Calculated properties

PbGaAlS4 [P4/nbm] was studied in DFT-r2SCAN, where its mh* (harmonic average over directions) equals 0.458 mₑ.
LuInSe2 [R3m] was studied in DFT-r2SCAN, where its mh* (harmonic average over directions) equals 0.239 mₑ.
Ba2CaTe3 [P-3m1] was studied in DFT-PBEsol, where its mh* (harmonic average over directions) equals 0.362 mₑ, its polycrystalline shear modulus in the Voigt-Reuss-Hill approximation equals 19.28 GPa, its E_VRH equals 48.77 GPa, its elastic modulus C11 equals 57.77 GPa and its elastic modulus C12 equals 19.02 GPa.
In5GaP6 [P3m1] was studied in DFT-r2SCAN, where its mh* (harmonic average over directions) equals 0.211 mₑ.
Ba4CaO5 [I4/m] was studied in DFT-r2SCAN, where its mh* (harmonic average over directions) equals 0.974 mₑ and its highest phonon frequency at q = 0 for the cell used in the calculation equals 333.1 cm-1.
Within TASK, C₂INO [P-1, triclinic] (remark: doubtful) is found to have a mh* (harmonic average over directions) of 3.301 mₑ.
SrHfNbVO₈ [Cm, monoclinic] was studied in DFT-r2SCAN (remark: doubtful), where its mh* (harmonic average over directions) equals 2.473 mₑ.
Within r²SCAN+D3(BJ)-ATM, B₆As₃PSb₂ [P1, triclinic] is found to have a mh* (harmonic average over directions) of 0.231 mₑ.
Li12As2BiP [Imm2] (-3.6% uniaxial strain along [010]) was studied in r²SCAN+D4 (remark: doubtful), where its mh* (harmonic average over directions) equals 0.448 mₑ.
CaYCuS₃ [C2/m, monoclinic] was studied in r²SCAN+D3(BJ)-ATM (remark: doubtful), where its mh* (harmonic average over directions) equals 0.593 mₑ.
Within DFT-PBEsol, MgZn₃W₄O₁₆ [C2, monoclinic] (remark: doubtful) is found to have a mh* (harmonic average over directions) of 2.152 mₑ.
Within rMS-RPBEl, Li₂ScBiTe₄ [P2/m, monoclinic] is found to have a mh* (harmonic average over directions) of 0.259 mₑ.
Within DFT-PBEsol, HgPbZn₂S₃Se [Cm, monoclinic] is found to have a mh* (harmonic average over directions) of 0.454 mₑ.
Al₄PAsSb₂ [R3m, rhombohedral] was studied in DFT-r2SCAN, where its mh* (harmonic average over directions) equals 0.267 mₑ.
C₆H₆N₂O₂S [P-1, triclinic] was studied in HSE06+D3(BJ) (remark: doubtful), where its mh* (harmonic average over directions) equals 4.424 mₑ.
InGaCl6 [C2] was studied in rev-vdW-DF2, where its mh* (harmonic average over directions) equals 2.043 mₑ, its polycrystalline shear modulus in the Voigt-Reuss-Hill approximation equals 9.85 GPa, its E_VRH equals 25.16 GPa and its Poisson's ratio (Voigt–Reuss–Hill average) equals 0.277.